Calculated properties

Calculations on CaTi(PO₄)₂ in C2/c, No. 15 with DFT (r2SCAN) yield a P–O nearest-neighbor distance of 1.50 Å, a Ti–O nearest-neighbor distance of 1.87 Å and a Ca–O nearest-neighbor distance of 2.47 Å.
Calculations on Ag₂Zn in C2/c, No. 15 with DFT (r2SCAN) yield an Ag–Zn nearest-neighbor distance of 2.76 Å.
Calculations on Cs4RuO5 in C2 with DFT (r2SCAN) yield a Ru–O nearest-neighbor distance of 1.80 Å and a Cs–O nearest-neighbor distance of 2.83 Å.
Calculations on CsRbHfCl₆ in P3̄1c, No. 163 with r²SCAN+rVV10 yield a Hf–Cl nearest-neighbor distance of 2.46 Å, a Rb–Cl nearest-neighbor distance of 3.30 Å and a Cs–Cl nearest-neighbor distance of 3.40 Å.
With r²SCAN+rVV10, we obtain for Rb2PuI4Cl2 in P-1 a Pu–Cl nearest-neighbor distance of 2.58 Å, a Pu–I nearest-neighbor distance of 2.99 Å and a Rb–Cl nearest-neighbor distance of 3.36 Å.
With DFT (r2SCAN), we obtain for Li₄RhO₄ in P1̄, No. 2 a Li–O nearest-neighbor distance of 1.91 Å and a Rh–O nearest-neighbor distance of 1.99 Å.
Calculations on ZrNi₉In₂ in R3̄m, No. 166 with DFT (r2SCAN) yield a Ni–Ni nearest-neighbor distance of 2.37 Å, a Ni–In nearest-neighbor distance of 2.74 Å and a Zr–Ni nearest-neighbor distance of 2.77 Å.
Calculations on RbBeH₃ in P2₁/c, No. 14 with DFT (r2SCAN) yield a Be–H nearest-neighbor distance of 1.42 Å and a Rb–H nearest-neighbor distance of 2.90 Å.
With DFT (r2SCAN), we obtain for Zn₃Ga₄Al in R3̄m, No. 166 a Zn–Ga nearest-neighbor distance of 2.62 Å and a Ga–Al nearest-neighbor distance of 2.71 Å.
Calculations on LiSrRu₂O₈ in C2/m, No. 12 with DFT (r2SCAN) yield a Ru–O nearest-neighbor distance of 1.71 Å, a Li–O nearest-neighbor distance of 2.02 Å and a Sr–O nearest-neighbor distance of 2.53 Å.
Calculations on La7As5P in Cmcm with r²SCAN+rVV10 yield a La–As nearest-neighbor distance of 2.93 Å and a La–P nearest-neighbor distance of 3.01 Å.
With r²SCAN+rVV10, we obtain for Ca₅Te₄S in Immm, No. 71 a Ca–S nearest-neighbor distance of 2.93 Å and a Ca–Te nearest-neighbor distance of 3.09 Å.
With DFT (r2SCAN), we obtain for SrLa₂Si₆ in P6/mmm, No. 191 a Si–Si nearest-neighbor distance of 2.35 Å, a La–Si nearest-neighbor distance of 3.27 Å and a Sr–Si nearest-neighbor distance of 3.28 Å.
Calculations on Cs₆ICl₅ in C2/m, No. 12 with r²SCAN+rVV10 yield a Cs–Cl nearest-neighbor distance of 3.36 Å and a Cs–I nearest-neighbor distance of 3.71 Å.
Calculations on Ag₅Zn₄Sn in P4/mmm, No. 123 with DFT (r2SCAN) yield an Ag–Zn nearest-neighbor distance of 2.72 Å and a Sn–Sn nearest-neighbor distance of 3.04 Å.
Calculations on Ca₂PdAg₃ in Cm, No. 8 with DFT (r2SCAN) yield a Pd–Ag nearest-neighbor distance of 2.67 Å, an Ag–Ag nearest-neighbor distance of 2.72 Å, a Ca–Pd nearest-neighbor distance of 3.07 Å and a Ca–Ag nearest-neighbor distance of 3.10 Å.